Simulation summary

Formula & Space group & Theory & Result \\
\hline
orthorhombic BaZnInGa2 intermetallic & Imm2 & r2SCAN & ρλ along the worst axis 23.8 ×10⁻¹⁶ Ω m² \\
monoclinic rubidium arsenide Rb3As2 & C2/c & r²SCAN+rVV10 & ρλ along the worst axis 127 ×10⁻¹⁶ Ω m²; current spin polarization -100 % \\
Ca2Ag2Ge & C2/c & r2SCAN & ρλ along the worst axis 81.7 ×10⁻¹⁶ Ω m² \\
NiCu6Ga & I4/mmm & r2SCAN & ρλ along the worst axis 10.0 ×10⁻¹⁶ Ω m² \\
tetragonal lanthanum palladium silver antimonide La2PdAgSb4 & P-4m2 & r²SCAN+rVV10 & ρλ along the worst axis 38.0 ×10⁻¹⁶ Ω m² \\
ZrRh6Ge3P & P-6m2 & r2SCAN & ρλ along the worst axis 19.7 ×10⁻¹⁶ Ω m² \\
hexagonal Ta2AuAl3 intermetallic & P63/mmc & r2SCAN & ρλ along the worst axis 46.9 ×10⁻¹⁶ Ω m² \\
orthorhombic Fe2Cu2Al3 intermetallic & Cmmm & r2SCAN & ρλ along the worst axis 27.9 ×10⁻¹⁶ Ω m² \\
Ca2Co2Ir3B4 & Fmmm & r2SCAN & ρλ along the worst axis 19.0 ×10⁻¹⁶ Ω m² \\
orthorhombic Ag8GaAl4 intermetallic & Amm2 & r2SCAN & ρλ along the worst axis 22.1 ×10⁻¹⁶ Ω m² \\
Sr2Ag6Al3 & R-3c & r2SCAN & ρλ along the worst axis 29.7 ×10⁻¹⁶ Ω m² \\
monoclinic Pt2Ag6Au intermetallic & C2/m & r2SCAN & ρλ along the worst axis 14.5 ×10⁻¹⁶ Ω m² \\
MgZr6In & P4/mmm & r2SCAN & ρλ along the worst axis 18.5 ×10⁻¹⁶ Ω m² \\
tetragonal TaAu4Zn5 intermetallic & P4/mmm & r2SCAN & ρλ along the worst axis 14.2 ×10⁻¹⁶ Ω m² \\
monoclinic V2Ru5Ir intermetallic & Cm & r2SCAN & ρλ along the worst axis 9.28 ×10⁻¹⁶ Ω m² \\
orthorhombic niobium molybdenum germanide Nb6Mo5Ge & Immm & r2SCAN & ρλ along the worst axis 16.4 ×10⁻¹⁶ Ω m² \\